formula & space group & functional & elastic modulus c$_{11}$ [GPa] & elastic modulus c$_{12}$ [GPa] & elastic modulus c$_{13}$ [GPa] & elastic modulus c$_{22}$ [GPa] & elastic modulus c$_{23}$ [GPa] & elastic modulus c$_{33}$ [GPa] \\
\hline
C8H6Cl2O2 & P-1 & r2SCAN+rVV10 & 20.3 & 5.4 & 8.8 & 28.9 & 7.2 & 31.5 \\